Calculated properties

[r2SCAN+rVV10] MgCl2 (0001) (P-3m1) grown on Li3N (10-10) (P6/mmm): separation work = 0.157 J m-2, shortest film–substrate distance = 2.71 angstrom, interface dipole potential = -0.304 eV
[r2SCAN meta-GGA] BaIr6Ga12 (R-3m): small-sphere absorption in water over the 400–700 nm range = 14 μm²/μm³, small-sphere absorption in water over the 700–1350 nm range = 7.3 μm²/μm³
[r2SCAN meta-GGA] Ag2RuF8 (C2/m): g(E_F) = 0.097 per eV per atom
[r2SCAN with HSE06 band edges] orthorhombic BaSr3O4 (Cmmm, no. 65), substitutional N on the O site, Wyckoff site 4i, x = 0, y = 0.26, z = 0: zero-phonon line for hole capture in charge state -1 = 2.37 eV, relaxation energy for hole capture in charge state -1 = 0.84 eV, average phonon energy for hole capture in charge state -1 = 37 meV, S (Huang–Rhys, lower bound) for h⁺ capture at q = -1 = 22.3, ΔE_b (classical, nonradiative hole capture, q = -1) = 0.70 eV, photoluminescence peak energy for radiative recombination of a valence-band hole with the defect in charge state -1 = 1.54 eV
[r2SCAN meta-GGA] tetragonal Nb5Ir4Zn (P4/mmm, no. 123): calculated energy gap = 0.00 eV
[r2SCAN meta-GGA] cubic TiTaRu2 (Fm-3m, no. 225): shear modulus of elasticity = 92 GPa, Young's modulus (Y) = 245 GPa
[HSE06 hybrid DFT] cubic Ta4Pt4AlIn3 (P-43m, no. 215): V/N = 19.5 Å³/atom
[r2SCAN shifted to the HSE06 gap + spin-orbit coupling] RbBi3S5 (Pnma): calculated absorption edge offset above E_g = 0.09 eV, direct absorption edge (α = 10 μm⁻¹) = 1.92 eV, α_dir(589 nm) = 16 per μm, photovoltaic efficiency limit of a 0.5 μm film from direct optical transitions = 27.0 %
[r2SCAN meta-GGA] monoclinic ZrO2 (P21/c, no. 14), O-vacancy-assisted migration of O-site Cl, monoclinic, q=+1 (remark: At the highest saddle the closed shell isn't the lowest electronic state): migration energy barrier E_m parallel to the (1 0 0) plane = 2.49 eV, activation barrier for 3D migration (upper bound) = 2.84 eV
[r2SCAN meta-GGA] orthorhombic Zr2Mn2In (Cmmm, no. 65): average spin moment per Mn atom including induced moments = 3.84 μ_B
[r2SCAN+rVV10] Bi2O3 (010) covered by Fe (110): interfacial distance = 1.29 angstrom
[HSE06 hybrid DFT] CsCmTe4 (P4/nbm): calculated smallest valence-to-conduction band separation at the same k-point = 0.99 eV, calculated band-gap energy (incl. SOC) = 0.74 eV